Computed values

crystal & space group & case & method & remark & result \\
\hline
magnesium palladium oxide (Mg$_6$PdO$_8$) & Fm$\bar{3}$m & at 300 K & r2SCAN & - & median phonon MFP for thermal transport 57 nm; median phonon group velocity (heat-carrying modes) 4.8 km s⁻¹; median phonon lifetime (heat-carrying modes) 11 ps \\
InGaP$_2$ (001)/Rh interface & - & - & r2SCAN with HSE06 band edges & this method failed a lab check: a barrier's change between two contacts on one III–V crystal; this method failed a lab check: a barrier's change between two nitrides or other such compounds on Si or Ge & Schottky barrier to the conduction band 0.93 eV; Schottky barrier to the valence band 0.81 eV \\